First-principles data

At the r²SCAN with HSE06 band edges level, Cl_F in cotunnite-type calcium fluoride (Wyckoff position 4c at (0.48, 0.25, 0.84), growth conditions giving the defect its lowest formation energy) (remark: further charges may be stable) shows a defect formation energy ΔHD,q (q = +3, EF = EV) of -2.13 eV, a defect formation energy ΔHD,q (q = +2, EF = EV) of -1.95 eV, a defect formation energy ΔHD,q (q = 0, EF = EV) of 1.14 eV and a defect formation energy ΔHD,q (q = -1, EF = EV) of 11.50 eV. According to r2SCAN, intermetallic Y3IrPd2Sn3 in P-62m has a density of states at the Fermi level with spin-orbit coupling of 0.43 per eV per atom. According to r²SCAN with spin–orbit coupling, Cu2MgSiSe2S2 in Fmm2 has a thermopower S (undoped, a direction, 900 K) of -522 μV K⁻¹, a Sb (undoped, 900 K) of -650 μV K⁻¹ and an intrinsic c-axis thermopower at 900 K of -750 μV K⁻¹. At the HSE06 level, HgH2F5 in P1 shows a largest unsigned sphere-projected magnetic moment among mercury sites of 0.33 μ_B and a largest unsigned sphere-projected magnetic moment among fluorine sites of 0.27 μ_B. At the r²SCAN+rVV10 level, Fm-3m Ir(110) on Pm-3m TaIr3(100), fit 4 shows an ideal work of separation of 5.93 J/m2, a d_min (film–substrate) of 2.42 Å and a ΔΦ (Ir relative to TaIr3) of 0.121 eV. At the r²SCAN+rVV10 level, Pb (110) [Fm-3m] grown on GaTe (20-1) [C2/m] (remark: this method failed a lab check: work of separation) shows an ideal work of separation of 0.28 J/m2. Experiment gives bulk AuGa (B31, Pnma) a band gap of 0 eV (a metal, no gap). According to PBEsol, a (100)-oriented surface of intermetallic AuGa in Pnma (6.1 Å thick) has a computed bandgap energy of 0.00 eV. According to r2SCAN, Sn5ZnS3Se3 in R3 (in the Cd5ZnS3Se3 lattice) has a mean NN distance of 2.497 Å and an average nearest-neighbor distance at the 4-coordinate Sn site of 2.737 Å. According to r2SCAN, intermetallic TiZnAl2 in P4/mmm has a second-order elastic constant C11 of 231 GPa, a second-order elastic constant C12 of 65.8 GPa, a second-order elastic constant C13 of 57.9 GPa, a second-order elastic constant C33 of 226 GPa, a second-order elastic constant C44 of 90.3 GPa and a second-order elastic constant C66 of 101 GPa. According to r²SCAN+rVV10 with HSE06 band edges, a Ni3Sn4 (20-1) [C2/m]/LuTaO4 (010) [P2/c] Schottky contact (remark: this method failed a lab check: a barrier's change between two metals on one substrate) has a Schottky barrier height for electrons of 0.79 eV and a Schottky barrier height for holes of 4.91 eV. According to r²SCAN+rVV10, KAsSe2 in Cc has a distance to the convex hull of 0.0 meV atom⁻¹, a cohesive energy of the solid of 3.06 eV atom⁻¹ and a D_calc of 3.73 g cm⁻³. According to AMSET without the carriers' screening of phonons (r²SCAN's bands fitted to HSE06's, with spin-orbit coupling), Al2GeS in I-42d has a ratio of POP to total scattering rate for holes in the pristine crystal at T = 600 K of 91 %, a ratio of the maximum p-type power factor along the best axis to the worst-axis power factor at the same carrier concentration (AMSET, 600 K) of 1.4, a p-type PF_max (AMSET, best axis, 600 K) of 44.2 μW/(cm K²), an AMSET electrical conductivity at 600 K for a hole concentration of 10¹⁹ cm⁻³ of 23 S/cm and a μp from AMSET at 600 K and 10¹⁹ holes/cm³ of 14 cm²/Vs. According to r²SCAN+rVV10, Ag(O2)F2 in C2/m has a net magnetization of 0.00 Bohr magnetons per atom. According to r²SCAN with HSE06 band edges, Lu3Si5 on ZnS(001) (remark: this method failed a lab check: a barrier's change between two contacts on one III–V crystal; this method failed a lab check: a barrier's change between two nitrides or other such compounds on Si or Ge) has a Schottky barrier height for electrons of 1.37 eV and a Schottky barrier height for holes of 1.99 eV. At the r2SCAN level, intermetallic CaCu9Sn4 in I4/mcm shows a product of resistivity and electron mean free path along the least favourable axis of 35.7 ×10⁻¹⁶ Ω m². According to HSE06, Br_S in KTaS5 (potassium tantalum sulfide) in P2_1/c (on the 4e position, fractional coordinates 0.45, 0.08, 0.05) has a (0/+) thermodynamic transition level above the valence band edge of 1.42 eV, a (0/+) thermodynamic transition level below the conduction band edge of 1.00 eV, a (−/0) thermodynamic transition level above the valence band edge of 1.53 eV and a (−/0) thermodynamic transition level below the conduction band edge of 0.89 eV. According to HSE06, indium selenide chloride in P2_1/c has a computed bandgap energy of 2.90 eV. At the Boltzmann equation in r²SCAN+rVV10 level, ordered Mg0.25Cd0.75S in P-43m shows a relative coherence contribution to the lattice thermal conductivity at 300 K (BTE, r2SCAN) of 1.74 %, a max-to-min anisotropy ratio of the phonon thermal conductivity at 300 K from r²SCAN BTE calculations of 1.00, a lattice thermal conductivity along the least conductive direction at 300 K (dispersion-corrected r2SCAN) of 7.80 W/(m K), a mean fractional phonon linewidth at T = 300 K from r²SCAN Boltzmann transport calculations of 1.27 % and a directionally averaged lattice thermal conductivity κL at 300 K from the r2SCAN phonon BTE of 7.79 W/(m K). At the r2SCAN level, a (100)-oriented surface of intermetallic RhBe in Pm-3m (terminated by Rh over Be) shows a vacuum work function of 4.28 eV. According to r²SCAN+U, SrCuZnF6 (strontium copper zinc fluoride) in C2 has an onset of opposite-spin states below the top of the valence band of 0.51 eV and a fully spin-polarised energy range at the bottom of the conduction band of 2.10 eV. According to r2SCAN, CaRhF6 (calcium rhodium fluoride) in P312 has a shear elastic modulus of 16.6 GPa, a Young's modulus (Y) of 44.6 GPa, a ν of 0.34, a D_calc of 3.72 g cm⁻³, a K of 44.4 GPa and a universal anisotropic index of 5.6. According to r²SCAN+U+rVV10, RbTlCuCl4 (rubidium thallium copper chloride) in P2_1/m has a computed smallest direct gap of 0.97 eV and a computed SOC-corrected band gap of 0.97 eV. According to r2SCAN, intermetallic La2Ag6Zn in P-3m1 has a C_abs/V of a small sphere in water (400–700 nm) of 29 μm²/μm³ and a C_abs/V of a small sphere in water (700–1350 nm) of 4.3 μm²/μm³. According to r2SCAN, HfPd5As (hafnium palladium arsenide) in P4/mmm has a product of resistivity and electron mean free path along the least favourable axis of 28.0 ×10⁻¹⁶ Ω m². At the HSE06 level, AgPdP (silver palladium phosphide) in F-43m shows an atomic volume of 16.7 Å³/atom. According to r2SCAN, intermetallic Mg2Au6ZnAl in P-1 has a R at λ = 450 nm of 64 %, a R at λ = 550 nm of 72 %, a R at λ = 633 nm of 74 % and a R at λ = 650 nm of 74 %. According to r2SCAN, BaLaAlO4 (barium lanthanum aluminum oxide) in P2_12_12_1 has a pressure coefficient of the highest-frequency mode of 6.4 cm-1/GPa, a −∂ln ν/∂ln V for the topmost phonon mode of 0.91, a γ_min for phonon modes with ω ≥ 50 cm-1 of 0.34 and a bulk modulus of elasticity of 113 GPa. According to r2SCAN, BaEu(OH)2Cl2 in P3m1 has a net magnetization of 0.88 Bohr magnetons per atom. At the r2SCAN level, Ni3GaB (nickel gallium boride) in P6_3/mmc shows a shear elastic modulus of 69.7 GPa, a Young's modulus (Y) of 188 GPa, a ν of 0.35, a D_calc of 8.23 g cm⁻³, a K of 202 GPa and a universal anisotropic index of 0.94. According to r2SCAN, intermetallic La2AgZn3In4 in P-4m2 has a spectral extent of optical hyperbolicity of 0.00 eV and an average imaginary part of the interband relative permittivity (800–2500 nm) of 31. According to r2SCAN, intermetallic Y6Pd5Sn in Cmmm has a nearest-neighbour bond length d(Y–Pd) of 3.00 Å and a nearest-neighbour bond length d(Y–Sn) of 3.13 Å. According to r2SCAN, Na2UTeO7 in Ama2 (remark: without LO-TO splitting) has a highest Γ-point phonon frequency of 805 cm⁻¹.